{"formula": "Y-Ag-In compound Y3Ag2In", "sg": "P4/mmm, no. 123", "xc": "r2SCAN meta-GGA", "cell volume [Å³]": 148.7, "number of formula units Z": 1, "volume per atom [Å³]": 24.79}
{"formula": "Ni2GaTe3", "sg": "P-3m1", "xc": "r2SCAN+rVV10", "unit cell volume (12 atoms) [Å³]": 258.6}
{"formula": "HfPt2S2Se4", "sg": "P3m1", "xc": "HSE06+D3", "volume of the conventional unit cell (9 atoms) [Å³]": 196.8}
{"formula": "Fe3 H2 N3", "sg": "Cmcm, no. 63", "xc": "r2SCAN meta-GGA", "cell volume [Å³]": 314.6, "number of atoms in the cell": 32, "volume per atom [Å³]": 9.830}
{"formula": "Zr-Co compound Zr2Co", "sg": "I4/mcm, no. 140", "xc": "DFT-LDA", "cell volume (Z = 4) [Å³]": 204.7}
{"formula": "LiAlF4 (lithium aluminum fluoride)", "sg": "P-43m, no. 215", "xc": "SevenNet-0 (machine-learned potential)", "unit cell volume (Z = 1) [Å³]": 74.70, "volume per atom [Å³]": 12.45}
{"formula": "Y3N2 (yttrium nitride)", "sg": "R-3m, no. 166", "xc": "r2SCAN+rVV10", "unit cell volume (hexagonal axes, Z = 3) [Å³]": 275.1}
{"formula": "Ni-Zn-Cu compound Ni2ZnCu", "sg": "Fm-3m, no. 225", "xc": "PET-OMat-S (machine-learned potential)", "unit cell volume [Å³]": 185.5, "number of formula units Z": 4}
{"formula": "ZnTiN2 (zinc titanium nitride)", "sg": "I-42d, no. 122", "xc": "SG4", "unit cell volume [Å³]": 188.9, "number of formula units Z": 4}
{"formula": "Ta2Te (tantalum telluride)", "sg": "P4/nmm, no. 129", "xc": "DFT (PBE)", "unit-cell volume (6 atoms) [Å³]": 136.3}
{"formula": "CaMg3Se4 (calcium magnesium selenide)", "sg": "Pm-3m, no. 221", "xc": "DFT-LDA", "unit cell volume [Å³]": 170.0, "number of formula units Z": 1}
{"formula": "Au-Ag-In compound Au4AgIn", "sg": "C2/m, no. 12", "xc": "HISS+SOC", "conventional cell volume [Å³]": 214.5, "number of formula units Z": 2}
{"formula": "C16H14F6N4O6S2Te2", "sg": "P-1, no. 2", "xc": "r2SCAN+rVV10", "unit cell volume [Å³]": 542.0, "number of atoms in the cell": 50}
{"formula": "Rb2MnF4 (rubidium manganese fluoride)", "sg": "I-42m, no. 121", "xc": "r2SCAN+U", "unit cell volume [Å³]": 378.1, "number of atoms in the cell": 14, "volume per atom [Å³]": 27.01}
{"formula": "ordered Ca3Mg0.5Cd1.5In0.5Ga0.5", "sg": "I4mm, no. 107", "xc": "DFT-LDA", "unit-cell volume [Å³]": 620.2, "number of atoms in the cell": 24, "volume per atom [Å³]": 25.84}
{"formula": "Cu-Co compound Cu5Co7", "sg": "P3m1, no. 156", "xc": "PET-OMat-S (machine-learned potential)", "unit cell volume (Z = 1) [Å³]": 134.8}
{"formula": "ordered Ga1.5In0.5O3", "sg": "R3, no. 146", "xc": "GFN1-xTB (tight binding)", "unit cell volume (hexagonal axes) [Å³]": 331.9, "number of atoms in the cell": 30}
{"formula": "La2NF", "sg": "R-3m", "xc": "r2SCAN meta-GGA", "unit cell volume (hexagonal axes, 12 atoms) [Å³]": 219.8}
{"formula": "LaRhAs (lanthanum rhodium arsenide)", "sg": "I41md, no. 109", "xc": "r2SCAN meta-GGA", "cell volume [Å³]": 264.2, "number of formula units Z": 4}
{"formula": "ordered W0.25Mo0.75", "sg": "R-3m, no. 166", "xc": "PET-OMat-S (machine-learned potential)", "cell volume (hexagonal axes) [Å³]": 190.7, "number of atoms in the cell": 12, "volume per atom [Å³]": 15.89}
{"formula": "MgMnN2 (magnesium manganese nitride)", "sg": "I-42d, no. 122", "xc": "DFT (PBEsol)", "remark": "doubtful", "unit-cell volume [Å³]": 176.0, "number of atoms in the cell": 16, "volume per atom [Å³]": 11.00}
{"formula": "ordered K0.5Rb1.5NaIrBr6", "sg": "Cm, no. 8", "xc": "r2SCAN meta-GGA", "cell volume (40 atoms) [Å³]": 1324, "volume per atom [Å³]": 33.10}
{"formula": "LaY", "sg": "R3m", "xc": "r2SCAN meta-GGA", "unit cell volume (hexagonal axes, 18 atoms) [Å³]": 643.1}
{"formula": "W-Fe compound WFe5", "sg": "P-62m, no. 189", "xc": "PET-OMat-S (machine-learned potential)", "unit cell volume [Å³]": 68.05, "number of formula units Z": 1}